Computed values

Formula & Space group & lab value & Theory & Remark & Result \\
\hline
Zr3NiIrAuAl3 & P-6 & - & r2SCAN meta-GGA & - & formation energy -0.83 eV atom⁻¹ \\
Heusler Ru2MnSi & Fm-3m & - & revPBE & in its own antiferromagnetic order & magnetic moment per atom 0.00 μB/atom \\
ScInS3 & R3c & - & DFT (PBEsol) & - & volume per atom 21.3 Å3/atom \\
KBi3O4Br2 & Amm2 & - & r2SCAN meta-GGA & - & conduction-band effective mass 0.57 m_0 \\
CsEuZnSe3 & Cmcm & - & r2SCAN+rVV10 & - & d ln M/d ln V 0.07; bulk modulus 24.0 GPa \\
rhombohedral PdAl & - & density = 7.75 g/cm³ (rhombohedral, 298 K, X-ray density, X-ray diffraction) & r2SCAN meta-GGA & - & shear modulus of elasticity 71.7 GPa; elastic modulus 188 GPa; negative ratio of transverse to axial strain 0.31; density ρ 7.73 g cm⁻³; bulk modulus 166 GPa; universal anisotropy index A^U 0.43 \\
TaW2Mo & F-43m & - & r2SCAN meta-GGA & - & color coordinate L* 78; redness (a*) 2; CIELAB b* (+ yellow, − blue) 0.00; CIELAB chroma C* 2 \\
Mg4TaNbN6 & Cm & - & HSE06 hybrid DFT & - & hole effective mass (harmonic mean over directions) 1.778 m_0 \\
AgIn3Sn2S8 & R3m & - & r2SCAN meta-GGA & - & barycentre of the filled part of the Sn 5s band referenced to the Fermi energy -7.04 eV; number of electrons in occupied 5p states per Sn atom 1.8; number of electrons in occupied 3p states per S atom 4.7; barycentre of the filled part of the S 3p band referenced to the Fermi energy -3.58 eV \\
RhTeBr & R3m & - & DFT-LDA & - & volume per atom 23.9 Å3/atom \\
Pb7SnTe8 & Fm-3m & - & MACE-MPA-0 (machine-learned potential) & - & bulk modulus K 38 GPa \\
AlCrW2O8 & P2/c & - & r2SCAN+U shifted to the HSE06 gap & - & long-wavelength limit of the optical refractive index n∞ 2.44; electronic contribution to the dielectric constant 5.93; real part of the complex refractive index at 589 nm 2.51; long-wavelength birefringence 0.118; optical birefringence at 589 nm 0.309; threshold energy for direct absorption of 1 per micrometer 1.45 eV \\